We ran DFT-r2SCAN on the (10-1) facet of monoclinic Mg<sub>3</sub>Al<sub>14</sub>O<sub>24</sub> (Cm) and found that its surface energy is 1.53 J/m². When the (110) surface of Fe3Co2Pt4Ni (Pmm2) (6.4 Å film) is calculated with DFT-PBEsol, the surface energy is 2.12 J/m². We ran DFT-r2SCAN on the (116) facet of ThCr2Si2-type SrRh<sub>2</sub>As<sub>2</sub> and found that its surface energy is 0.76 J/m². We ran r2SCAN+U on the (100) facet of cubic BaCu<sub>2</sub>Ni<sub>2</sub>F<sub>12</sub> (Pn-3) (remark: may be polar) and found that its surface energy is 0.58 J/m². When the (311) facet of L12 FePd<sub>3</sub> (5.8 Å thick film) is calculated with HSE03 (remark: doubtful: it includes the strain energy of another functional's geometry), the surface energy is 1.63 J/m². We ran SevenNet-0 (machine-learned potential) on the (001) surface of CaGeO3 (C2/c) (10.7 Å film) and found that its surface energy is 0.74 J/m². When the (0001) facet of trigonal Pt<sub>2</sub>Al<sub>3</sub> (P-3m1) is calculated with DFT-r2SCAN, the surface energy is 1.62 J/m². We ran DFT-PBEsol on the (010) facet of monoclinic Rb<sub>2</sub>CdZn<sub>2</sub>S<sub>4</sub> (C2/m) (7.7 Å thick film) and found that its surface energy is 0.51 J/m². When the (110) surface of LiMoOsAl (F-43m) (4.3 Å film) is calculated with DFT-r2SCAN, the surface energy is 2.28 J/m². We ran r2SCAN+rVV10 on the (110) facet of monoclinic CsAuTe<sub>2</sub>Se (C2/c) and found that its surface energy is 0.28 J/m². We ran DFT-r2SCAN on the (112) surface of Pb5Te4I (I4/m) (remark: perhaps lowered by a distortion) and found that its surface energy is 0.14 J/m². We ran DFT-r2SCAN on the (11-23) facet of rhombohedral Na<sub>2</sub>Li<sub>2</sub>Zn<sub>15</sub> (R-3m) and found that its surface energy is 0.87 J/m². We ran DFT-r2SCAN on the (001) facet of triclinic aluminum vanadate (P-1) (terminated by 3 O over Al) and found that its surface energy is 0.73 J/m². When the (010) facet of monoclinic InWO<sub>4</sub> (P2/c) is calculated with DFT-r2SCAN, the surface energy is 0.34 J/m². We ran DFT-r2SCAN on the (111) surface of Lu3HfPt4Sn4 (I-42m) and found that its surface energy is 1.48 J/m². We ran DFT-r2SCAN on the (101) facet of monoclinic BaSi(PO<sub>4</sub>)<sub>2</sub> (C2/m) and found that its surface energy is 0.78 J/m².